First-principles data

| Formula | Symmetry | System | Theory | Heat of solution of Cu [eV] | Heat of solution of Cu at saturation [eV] | Change of volume by one atom of Cu [Å³] | Excess of the heat at saturation over that from the element [eV] |
|---|---|---|---|---|---|---|---|
| Ta5B6 | Cmmm | isolated Cu solute atom | DFT (r2SCAN) | 1.47 | 1.47 | 7.5 | 0.00 |
| Ti2TaW2C5 | P63/mmc | isolated Cu solute atom | DFT (r2SCAN) | 2.95 | 2.95 | -1.6 | 0.00 |